DFT results

crystal, symmetry, system, functional, remark, result, expt.
B2S2O9, C2, absolute temperature 300 K, r²SCAN+rVV10, -, lattice thermal conductivity along the a axis 17 W/m-K; lattice thermal conductivity along the b axis 16 W/m-K; LTC along the c-axis 2.8 W/m-K, -
tungstenite (WS2), P63/mmc, absolute temperature 600 K, r²SCAN+rVV10, -, phonon thermal conductivity 64 W/m-K; phonon thermal conductivity of the isotopically pure crystal 73 W/m-K; lattice thermal conductivity at a grain size of 100 nm 25 W/m-K; thermal diffusivity of the lattice 29 mm²/s; C_V per unit volume 2.19 MJ/(m³ K); heat-capacity-weighted anharmonic linewidth (% of frequency) 0.33, -
Ag2GaSbS4, Pmn21, at 300 K, r²SCAN, -, phonon thermal conductivity 0.90 W/m-K; phonon thermal conductivity of the isotopically pure crystal 0.90 W/m-K; lattice thermal conductivity at a grain size of 100 nm 0.67 W/m-K; thermal diffusivity of the lattice 0.54 mm²/s; C_V per unit volume 1.66 MJ/(m³ K); heat-capacity-weighted anharmonic linewidth (% of frequency) 5.1, -
CaTeO4, Pbcn, absolute temperature 600 K, r²SCAN, -, lattice thermal conductivity along the a axis 2.5 W/m-K; lattice thermal conductivity along the b axis 2.3 W/m-K; LTC along the c-axis 3.9 W/m-K, -
NiGaS2, I212121, at 600 K, r²SCAN, -, phonon thermal conductivity 1.8 W/m-K; phonon thermal conductivity of the isotopically pure crystal 1.8 W/m-K; lattice thermal conductivity at a grain size of 100 nm 1.4 W/m-K; thermal diffusivity of the lattice 0.82 mm²/s; C_V per unit volume 2.24 MJ/(m³ K); heat-capacity-weighted anharmonic linewidth (% of frequency) 4.3, -
CuP4Se4I, Cmce, at 300 K, r²SCAN+rVV10, -, phonon thermal conductivity 0.88 W/m-K; phonon thermal conductivity of the isotopically pure crystal 0.89 W/m-K; lattice thermal conductivity at a grain size of 100 nm 0.71 W/m-K; thermal diffusivity of the lattice 0.64 mm²/s; C_V per unit volume 1.37 MJ/(m³ K); heat-capacity-weighted anharmonic linewidth (% of frequency) 1.6, -
V2SiO5, Fddd, absolute temperature 300 K, r²SCAN+U, -, lattice thermal conductivity along the a axis 17 W/m-K; lattice thermal conductivity along the b axis 16 W/m-K; LTC along the c-axis 6.7 W/m-K, -
Y2C electride, -, absolute temperature 300 K, r²SCAN+rVV10, -, lattice thermal conductivity along the a axis 22 W/m-K; lattice thermal conductivity along the b axis 22 W/m-K; LTC along the c-axis 9.9 W/m-K, -
BaSrAgSb, F-43m, absolute temperature 300 K, r²SCAN+rVV10, -, phonon thermal conductivity 0.99 W/m-K; phonon thermal conductivity of the isotopically pure crystal 0.99 W/m-K; lattice thermal conductivity at a grain size of 100 nm 0.83 W/m-K; thermal diffusivity of the lattice 0.80 mm²/s; C_V per unit volume 1.24 MJ/(m³ K); heat-capacity-weighted anharmonic linewidth (% of frequency) 3.8, -
MnSnGeO6, P42nm, absolute temperature 300 K, r²SCAN+U, -, lattice thermal conductivity along the a axis 21 W/m-K; lattice thermal conductivity along the b axis 21 W/m-K; LTC along the c-axis 26 W/m-K, -
ZnAl4S7, Pmn21, at 600 K, r²SCAN+rVV10, -, phonon thermal conductivity 1.6 W/m-K; phonon thermal conductivity of the isotopically pure crystal 1.7 W/m-K; lattice thermal conductivity at a grain size of 100 nm 1.3 W/m-K; thermal diffusivity of the lattice 1.0 mm²/s; C_V per unit volume 1.64 MJ/(m³ K); heat-capacity-weighted anharmonic linewidth (% of frequency) 3.2, -
MnRuSe2, P-4m2, at 300 K, r²SCAN+rVV10, "metallic, and in good metals electrons carry most of the heat; the lattice part leaves out scattering by electrons, so may be too high", lattice thermal conductivity along the a axis 13 W/m-K; lattice thermal conductivity along the b axis 13 W/m-K; LTC along the c-axis 2.1 W/m-K, -
Y3MnAlS7, P63, absolute temperature 300 K, r²SCAN, -, lattice thermal conductivity along the a axis 1.6 W/m-K; lattice thermal conductivity along the b axis 1.6 W/m-K; LTC along the c-axis 2.4 W/m-K, -
CuRhSiS4, Imma, absolute temperature 300 K, r²SCAN, -, lattice thermal conductivity along the a axis 14 W/m-K; lattice thermal conductivity along the b axis 14 W/m-K; LTC along the c-axis 14 W/m-K, -
TiTaO4, I41md, absolute temperature 300 K, r²SCAN+U, -, lattice thermal conductivity along the a axis 10 W/m-K; lattice thermal conductivity along the b axis 10 W/m-K; LTC along the c-axis 9.1 W/m-K, -
Rh2O3, Pbcn, at 300 K, r²SCAN, -, lattice thermal conductivity along the a axis 44 W/m-K; lattice thermal conductivity along the b axis 52 W/m-K; LTC along the c-axis 50 W/m-K, -
CoRu3, P-6m2, absolute temperature 600 K, r²SCAN, "metallic, and in good metals electrons carry most of the heat; by PBEsol, their part is 75 W/(m K) at 300 K; the lattice part leaves out scattering by electrons, so may be too high", lattice thermal conductivity along the a axis 8.2 W/m-K; lattice thermal conductivity along the b axis 8.2 W/m-K; LTC along the c-axis 7.3 W/m-K, -
Ba3Se4I2, C2/c, at 300 K, r²SCAN+rVV10, -, phonon thermal conductivity 0.68 W/m-K; phonon thermal conductivity of the isotopically pure crystal 0.68 W/m-K; lattice thermal conductivity at a grain size of 100 nm 0.56 W/m-K; thermal diffusivity of the lattice 0.60 mm²/s; C_V per unit volume 1.13 MJ/(m³ K); heat-capacity-weighted anharmonic linewidth (% of frequency) 3.8, -
LiMnPO4, Cmcm, absolute temperature 600 K, r²SCAN+U, -, lattice thermal conductivity along the a axis 3.2 W/m-K; lattice thermal conductivity along the b axis 2.9 W/m-K; LTC along the c-axis 3.3 W/m-K, -
GeSi3, P-4m2, absolute temperature 300 K, r²SCAN, -, phonon thermal conductivity 85 W/m-K; phonon thermal conductivity of the isotopically pure crystal 95 W/m-K; lattice thermal conductivity at a grain size of 100 nm 22 W/m-K; thermal diffusivity of the lattice 51 mm²/s; C_V per unit volume 1.65 MJ/(m³ K); heat-capacity-weighted anharmonic linewidth (% of frequency) 0.34, "Si0.75Ge0.25 (alloy, amorphous): thermal conductivity = 0.76 W/(m K) (film, differential 3-omega)"
SbPoCl, P63mc, absolute temperature 300 K, r²SCAN+rVV10, -, lattice thermal conductivity along the a axis 2.1 W/m-K; lattice thermal conductivity along the b axis 2.1 W/m-K; LTC along the c-axis 0.67 W/m-K, -
Na3Mn2SbO6, C2/m, absolute temperature 600 K, r²SCAN+U, -, lattice thermal conductivity along the a axis 3.1 W/m-K; lattice thermal conductivity along the b axis 3.0 W/m-K; LTC along the c-axis 2.3 W/m-K, -
BaCu(TeO3)2, C2/c, at 300 K, r²SCAN, -, phonon thermal conductivity 1.8 W/m-K; phonon thermal conductivity of the isotopically pure crystal 1.8 W/m-K; lattice thermal conductivity at a grain size of 100 nm 1.5 W/m-K; thermal diffusivity of the lattice 0.99 mm²/s; C_V per unit volume 1.86 MJ/(m³ K); heat-capacity-weighted anharmonic linewidth (% of frequency) 2.9, -
GeSbP, Pm, absolute temperature 300 K, r²SCAN+rVV10, -, lattice thermal conductivity along the a axis 7.1 W/m-K; lattice thermal conductivity along the b axis 19 W/m-K; LTC along the c-axis 6.0 W/m-K, -
W3MoSe6S2, P3m1, absolute temperature 600 K, r²SCAN+rVV10, -, lattice thermal conductivity along the a axis 34 W/m-K; lattice thermal conductivity along the b axis 34 W/m-K; LTC along the c-axis 0.72 W/m-K, -
beta-CoB4O7, -, absolute temperature 300 K, r²SCAN+U, -, phonon thermal conductivity 22 W/m-K; phonon thermal conductivity of the isotopically pure crystal 22 W/m-K; lattice thermal conductivity at a grain size of 100 nm 11 W/m-K; thermal diffusivity of the lattice 8.0 mm²/s; C_V per unit volume 2.75 MJ/(m³ K); heat-capacity-weighted anharmonic linewidth (% of frequency) 0.85, -
ordered inverse spinel Zn2TiO4, -, absolute temperature 300 K, r²SCAN, -, phonon thermal conductivity 5.2 W/m-K; phonon thermal conductivity of the isotopically pure crystal 5.3 W/m-K; lattice thermal conductivity at a grain size of 100 nm 3.0 W/m-K; thermal diffusivity of the lattice 1.7 mm²/s; C_V per unit volume 3.01 MJ/(m³ K); heat-capacity-weighted anharmonic linewidth (% of frequency) 4.5, -
K2Ge(IO3)6, R-3, absolute temperature 300 K, r²SCAN, -, phonon thermal conductivity 1.6 W/m-K; phonon thermal conductivity of the isotopically pure crystal 1.6 W/m-K; lattice thermal conductivity at a grain size of 100 nm 1.3 W/m-K; thermal diffusivity of the lattice 0.75 mm²/s; C_V per unit volume 2.12 MJ/(m³ K); heat-capacity-weighted anharmonic linewidth (% of frequency) 2.6, -
CuUO4, P21/c, absolute temperature 600 K, r²SCAN, -, phonon thermal conductivity 3.9 W/m-K; phonon thermal conductivity of the isotopically pure crystal 3.9 W/m-K; lattice thermal conductivity at a grain size of 100 nm 3.1 W/m-K; thermal diffusivity of the lattice 1.3 mm²/s; C_V per unit volume 2.97 MJ/(m³ K); heat-capacity-weighted anharmonic linewidth (% of frequency) 4.1, -
LaSbO4, P21/c, at 300 K, r²SCAN, -, phonon thermal conductivity 2.8 W/m-K; phonon thermal conductivity of the isotopically pure crystal 2.8 W/m-K; lattice thermal conductivity at a grain size of 100 nm 2.1 W/m-K; thermal diffusivity of the lattice 1.3 mm²/s; C_V per unit volume 2.16 MJ/(m³ K); heat-capacity-weighted anharmonic linewidth (% of frequency) 1.7, -
Sc3CrO6, R-3, absolute temperature 600 K, r²SCAN+U, -, lattice thermal conductivity along the a axis 8.9 W/m-K; lattice thermal conductivity along the b axis 8.9 W/m-K; LTC along the c-axis 8.1 W/m-K, -
Ba4PtO6, R-3c, at 600 K, r²SCAN, -, lattice thermal conductivity along the a axis 1.5 W/m-K; lattice thermal conductivity along the b axis 1.5 W/m-K; LTC along the c-axis 1.7 W/m-K, -